First-principles data

| crystal | space group | theory | L* value | a* | CIELAB b* | chroma in the CIE L*a*b* colour space |
|---|---|---|---|---|---|---|
| CaIrGaAl3 | Pmma | r2SCAN | 79 | -1 | -2 | 2 |
| SmRu2CP | Cmcm | r2SCAN | 75 | 0.00 | 0.00 | 0.00 |
| BiIn2TeO8 | Cmmm | r2SCAN | 45 | -1 | -4 | 4 |
| MgRhGe2 | Cmcm | r2SCAN | 78 | 0.00 | 3 | 3 |
| RhPtZnAl | P4mm | r2SCAN | 77 | 2 | 3 | 4 |
| Ni3Bi2 | P-3m1 | r2SCAN+rVV10 | 78 | 1 | 5 | 5 |
| Sc3AlO | P63/mmc | r2SCAN | 75 | -3 | 6 | 7 |
| MgZr3Ti2 | P4/mmm | r2SCAN | 82 | 0.00 | 1 | 1 |
| BaYPd10 | Pmmm | r2SCAN | 81 | 0.00 | 5 | 5 |
| ZrNiAl2 | Pnma | r2SCAN | 77 | 1 | 8 | 8 |
| Ni3O4 | Fd-3m | r2SCAN+U | 62 | 0.00 | 14 | 14 |
| Hf3ZrCo | Cmmm | r2SCAN | 79 | 0.00 | 1 | 1 |